Y₅HfN₆ (C2/m), (010) surface, outermost layer Y₂N₂, subsurface YHfN₂
functional: DFT (r2SCAN)
vacuum work function: 2.83 eV

Y₂AgS (Cmcm)
functional: DFT (r2SCAN)
elastic stiffness constant C11: 117 GPa
elastic stiffness constant C12: 46.1 GPa
elastic stiffness constant C13: 76.0 GPa
elastic stiffness constant C22: 148 GPa
elastic stiffness constant C23: 55.4 GPa
elastic stiffness constant C33: 123 GPa

Na₂PuBr₂Cl₄ (C2/m)
functional: r2SCAN+U
convex hull distance ΔE_hull: 36 meV per atom
volumetric mass density: 3.59 g/cm^3

MgIrNbO₆ (P4₂nm)
functional: DFT (r2SCAN)
hydrostatic pressure coefficient of the energy gap: 4.6 meV/GPa
calculated hydrostatic deformation potential of the gap (dE_g/dlnV): -0.89 eV
calculated derivative of the smallest direct gap with respect to ln V: -0.93 eV
normalized volume derivative of the magnetic moment, (V/M)(dM/dV): 0.13
bulk modulus −V(∂P/∂V): 193 GPa

Ba₃Si₂As₄ (C2/c)
functional: HSE06 with spin–orbit coupling
number density of carriers of each sign without doping at 900 K: 5e+16 cm⁻³

SrMg₉Zn₃ (C2/m)
functional: DFT (r2SCAN)
minimum Mg–Zn interatomic distance: 2.81 angstrom
dNN(Zn–Zn): 2.81 angstrom
minimum Sr–Mg interatomic distance: 3.53 angstrom

TlTbP₂Se₆ (P2₁)
functional: r2SCAN+rVV10
electron effective mass mn* (density of states): 1.5 m_e
conduction-band effective DOS at 300 K: 4.4e+19 cm⁻³
energy separation between the two lowest conduction bands: 0.34 eV
hole effective mass: 1.1 m_e
effective hole mass for density of states calculations: 1.3 m_e
effective density of states for holes at T = 300 K: 3.5e+19 cm⁻³

BaHg(SeO3)2 (R-3)
functional: DFT (r2SCAN)
electron eff. mass (ab plane): 0.99 m_e
electron effective mass along c: 3.3 m_e

HgP₂ (Pna2₁), oxygen-for-phosphorus substitution (O_P), site 4a: 0.01 0.73 0.15
functional: DD-RSH-CAM
(+1/−1) defect level above the top of the valence band: 1.16 eV
(+1/−1) defect level below the bottom of the conduction band: 0.72 eV

Y₃Al₃Sn₂ (Cmcm)
functional: DFT (r2SCAN)
remark: metallic, and in good metals electrons carry most of the heat
bulk-to-shear modulus ratio: 1.67
longitudinal sound velocity: 4.99 km s⁻¹
transverse elastic wave velocity vt: 2.88 km s⁻¹
vm: 3.20 km s⁻¹
Debye temperature TD: 332 K
minimal lattice thermal conductivity (k_min): 0.73 W/m-K

Zn₂TaN₃ (Cmc2₁)
functional: DFT (r2SCAN)
remark: signs depend on the cell's orientation
33 component of the linear electro-optic tensor r: -3.39 pm/V
42 component of the linear electro-optic tensor r: 1.53 pm/V
51 component of the linear electro-optic tensor r: 1.37 pm/V
23 component of the linear electro-optic tensor r: 1.19 pm/V
13 component of the linear electro-optic tensor r: 0.92 pm/V

Dy₄MgRh (F4̄3m), (110) surface, outermost layer Mg, subsurface Rh, 5 Dy and Dy₆Mg₂Rh₂
functional: DFT (r2SCAN)
surface energy γ: 1.22 J/m^2